Simulation summary

| Formula | Space group | Functional | Shifted branch point energy E_BP above the conduction band edge [eV] |
|---|---|---|---|
| tetragonal GaBiGe₇O₁₈ | P4₂nm, no. 102 | derived from HSE06 and from an estimate of the branch point (r2SCAN) | 0.98 |